First-principles data

Fe7Ge4 (space group Cmcm) was studied in r²SCAN (remark: the magnetic order is undecided), where its maximum atomic magnetic moment μ_max equals 2.80 Bohr magnetons, its magnetisation μ0M equals 1.03 T, its magnitude of the spin polarisation P at the Fermi energy equals 60 % and its energy change from FM to the most stable non-FM ordering equals -1 meV per magnetic atom.
BaSn2Te3 (space group P-3m1, No. 164) (+1.2% uniaxial strain along [0001]) was studied in HSE06, where its a equals 4.627 Å, its lattice constant c equals 23.33 Å, its calculated density equals 5.818 g/cm³, its average nearest-neighbour interatomic distance equals 3.268 Å, its shortest bond length from Te to its first coordination sphere equals 3.223 Å and its maximum distance from Te to its first-shell neighbors equals 3.465 Å.